Calculated properties

formula	space group	method	result
TaB	Cmcm	r²SCAN	unscreened intraband plasma energy 5.13 eV; lowest principal unscreened plasma frequency 4.42 eV; ħω of the lowest plasmon 23.39 eV; negative of the ratio of the real to the imaginary part of the permittivity at 633 nm 0.03; absorptance averaged over the solar spectrum in the opaque limit 42 %; luminous transmittance T<sub>lum</sub> for a 10 nm thin film 24 %
Rh<sub>5</sub>Pd	Cmmm, #65	r²SCAN	unscreened intraband plasma energy 7.36 eV; lowest principal unscreened plasma frequency 6.78 eV; ħω of the lowest plasmon 8.81 eV; negative of the ratio of the real to the imaginary part of the permittivity at 633 nm 1.2; absorptance averaged over the solar spectrum in the opaque limit 16 %; luminous transmittance T<sub>lum</sub> for a 10 nm thin film 11 %
Ca<sub>2</sub>Ir<sub>3</sub>Si<sub>5</sub>	C2/c, #15	r²SCAN	unscreened intraband plasma energy 2.28 eV; lowest principal unscreened plasma frequency 1.78 eV; ħω of the lowest plasmon 18.78 eV; absorptance averaged over the solar spectrum in the opaque limit 51 %; luminous transmittance T<sub>lum</sub> for a 10 nm thin film 34 %; width of the hyperbolic region 0.00 eV
Zr3TcZn2	P4/mmm	r²SCAN	unscreened intraband plasma energy 3.45 eV; lowest principal unscreened plasma frequency 2.33 eV; ħω of the lowest plasmon 15.20 eV; absorptance averaged over the solar spectrum in the opaque limit 46 %; luminous transmittance T<sub>lum</sub> for a 10 nm thin film 19 %; width of the hyperbolic region 0.00 eV
SrPdAu	Imma, #74	r²SCAN	unscreened intraband plasma energy 3.78 eV; lowest principal unscreened plasma frequency 3.46 eV; ħω of the lowest plasmon 21.61 eV; negative of the ratio of the real to the imaginary part of the permittivity at 633 nm 0.32; absorptance averaged over the solar spectrum in the opaque limit 39 %; luminous transmittance T<sub>lum</sub> for a 10 nm thin film 29 %
Sc<sub>3</sub>Pt<sub>2</sub>Zn<sub>9</sub>	Immm, #71	r²SCAN	unscreened intraband plasma energy 3.77 eV; lowest principal unscreened plasma frequency 2.95 eV; ħω of the lowest plasmon 13.68 eV; negative of the ratio of the real to the imaginary part of the permittivity at 633 nm 0.45; absorptance averaged over the solar spectrum in the opaque limit 36 %; luminous transmittance T<sub>lum</sub> for a 10 nm thin film 30 %
SrAu4Ga4	P42/nmc	r²SCAN	unscreened intraband plasma energy 4.99 eV; lowest principal unscreened plasma frequency 4.12 eV; ħω of the lowest plasmon 12.13 eV; negative of the ratio of the real to the imaginary part of the permittivity at 633 nm 0.60; absorptance averaged over the solar spectrum in the opaque limit 28 %; luminous transmittance T<sub>lum</sub> for a 10 nm thin film 22 %
CaYRh<sub>2</sub>Ga	Imm2, #44	r²SCAN	unscreened intraband plasma energy 4.12 eV; lowest principal unscreened plasma frequency 3.44 eV; ħω of the lowest plasmon 11.95 eV; absorptance averaged over the solar spectrum in the opaque limit 45 %; luminous transmittance T<sub>lum</sub> for a 10 nm thin film 33 %; width of the hyperbolic region 0.00 eV